DFT results

Compound  Space group  Functional  Energy above the convex hull [meV/atom]  E_coh [eV per atom]  Electronic DOS g(EF) [per eV per atom]  Bare Sommerfeld coefficient [mJ/(mol K²)]  Calculated density [g/cm3]
Sc5PdGa2  I4/mcm  r²SCAN  62  4.33  0.70  13.20  4.74